We ran r2SCAN on ordered NiGe0.5Si0.5 (space group Pmc2_1) (remark: without LO-TO splitting) and found that its highest Γ-point phonon frequency is 382 cm⁻¹.

When CaRhIn (space group Pnma) is calculated with r2SCAN (remark: without LO-TO splitting), the highest Γ-point phonon frequency is 199 cm⁻¹.

We ran PBEsol on PdPtGe (space group P6_3mc) (remark: without LO-TO splitting) and found that its highest Γ-point phonon frequency is 233 cm⁻¹.

We ran r2SCAN on Rb2AgInI4 (space group P2/m) (remark: without LO-TO splitting) and found that its highest Γ-point phonon frequency is 100 cm⁻¹.